Simulation summary

Within r²SCAN, RbC$_{4}$O$_{2}$N$_{2}$H$_{3}$S (C2/m) is found to have a K$_{0}$ of 18 GPa.